First-principles data

formula & space group & theory & plasma frequency [eV] & rms Fermi velocity [×10⁵ m/s] & resistivity times mean free path [×10⁻¹⁶ Ω m²] & lowest plasma frequency [eV] & highest plasma frequency [eV] & resistivity times mean free path along best axis [×10⁻¹⁶ Ω m²] \\
\hline
lanthanum palladium phosphide (LaPdP) & P-6m2 & r2SCAN & 2.12 & 3.54 & 46.1 & 1.76 & 2.28 & 43.8 \\
tantalum ruthenium sulfide (TaRuS4) & Amm2 & r2SCAN+rVV10 & 1.60 & 2.35 & 48.7 & 0.46 & 2.28 & 26.2 \\
PdPtZn3Sn2 & P63/mmc & r2SCAN & 5.83 & 9.83 & 14.5 & 4.70 & 6.32 & 12.4 \\
Y2TiPt3Al4 intermetallic & P-4m2 & r2SCAN & 3.96 & 4.03 & 13.7 & 2.78 & 4.43 & 11.4 \\